Q: What does DFT-PBEsol give for YCd2 (space group Cmcm)?
A: The volume of the conventional unit cell (12 atoms) is 275.5 Å³ and the volume per atom is 22.96 Å³.

Task: estimate the DFT-PBE result for AlIn2GaO6 (aluminum indium gallium oxide) (space group R3, no. 146).
Answer: volume of the conventional unit cell (hexagonal axes) 337.2 Å³ and number of formula units Z 3

Q: What does DFT-r2SCAN give for TiBeGe (titanium beryllium germanide) (space group P4/nmm, no. 129)?
A: The volume of the conventional unit cell (Z = 2) is 79.98 Å³ and the volume per atom is 13.33 Å³.

Q: What does r²SCAN+rVV10 give for Mg3Ag4In intermetallic (space group R-3m, no. 166)?
A: The volume of the conventional unit cell (hexagonal axes) is 434.4 Å³ and the number of formula units Z is 3.